Calculations on Ba2MgBiSb [Cmc2_1] with r²SCAN+rVV10 with HSE06 band edges yield a p type limit above valence band of 0.08 eV and a n type limit below conduction band of -0.33 eV.

With DFT (r2SCAN), we obtain for Nd6Mg23Si [Fm-3m] a shear modulus of 23 GPa and a Young's modulus of 58 GPa.

With hybrid DFT (HSE06), we obtain for interstitial H next to interstitial H in rutile TiO2 [P42/mnm] (remark: sensitive to the host's soft mode; shallow levels aren't counted) a highest stable charge of 2 e and a lowest stable charge of 0 e.

With PET-MAD corrected by r²SCAN, by classical dynamics at 300 K, we obtain for NbGeSb [P4/nmm] (temperature: 1200) a linear thermal expansion at 300 K in dynamics under a potential corrected by DFT of 10.0 10⁻⁶/K.

With DFT (r2SCAN), we obtain for LiLa2NbO6 [P2_1/c] an elastic constant (C44) of 82.6 GPa, an elastic constant (C55) of 70.2 GPa, an elastic constant (C66) of 48.0 GPa, an elastic constant (C15) of 2.8 GPa, an elastic constant (C25) of -5.4 GPa and an elastic constant (C35) of -3.8 GPa.

With DFT (LDA), we obtain for GaB5P6 [P31m] (remark: doubtful: it includes the strain energy of another functional's geometry) an energy of mixing from GaP and BP in the P63mc structure of 100.1 meV/atom.

Calculations on a complex of a Hf-on-Ga substitution and a S-on-O substitution in beta-Ga2O3 with hybrid DFT (HSE06) yield a transition level above valence band (+3/+1) of 1.29 eV and a transition level below conduction band (+3/+1) of 2.89 eV.

With r²SCAN+rVV10, we obtain for Na2PuCdSb2 [Pmc2_1] a states at the Fermi level of 0.31 per eV per atom.

Calculations on Zr2Nb4Fe7 [R-3m] with DFT (r2SCAN) yield a bulk modulus of 156 GPa.

Calculations on n-type conduction in AlAsS3 [C2/m] with HSE06+SOC yield a Seebeck coefficient at 300 K (doping 1e+18 per cm³) of -546 μV/K, a Seebeck coefficient at 300 K (doping 1e+19 per cm³) of -350 μV/K, a Seebeck coefficient at 300 K (doping 1e+20 per cm³) of -169 μV/K and a Seebeck coefficient at 300 K (doping 1e+21 per cm³) of -37 μV/K.

With MVS, we obtain for In2H2FBr3 [P3m1] a mean electron effective mass of 0.90 electron masses.

Calculations on Hf3CoNi2 [P4/mmm] with r²SCAN+SOC yield an orbital moments (spins along c, Co) of 0.062 μB, an orbital moments (spins along c, Ni) of 0.004 μB and an orbital moments (spins along a, Co) of 0.065 μB.

Calculations on Ni5Cu [P4/mmm] with BLYP yield a density of states within about 0.2 eV of the Fermi level of 1.572 states/eV per atom, a spin polarisation near the Fermi level of -75.75 % and a largest spin moment on one atom of 0.665 μB.

Calculations on Pt6CuSb [P4/mmm] with DFT (r2SCAN) yield a unscreened plasma energy of free electrons of 4.01 eV, a least unscreened plasma energy over polarisations of 3.86 eV, a lowest plasmon of 20.38 eV, a plasmonic quality −ε1/ε2 at 633 nm of 0.22, a sunlight absorbed by an opaque piece of 35 % and a daylight through a 10 nm film of 14 %.

With r²SCAN+rVV10, we obtain for TiSb2(112) (I4/mcm) on a BaNiO3(10-10) (P6_3/mmc) substrate (remark: this method failed a lab check: work of separation) a work of separation of 1.97 J/m².

With DFT (r2SCAN), we obtain for Hf2Pd4Cu3 [C2/m] an absorption of a small sphere in water (400 to 700 nm) of 12 μm²/μm³ and an absorption of a small sphere in water (700 to 1350 nm) of 5.9 μm²/μm³.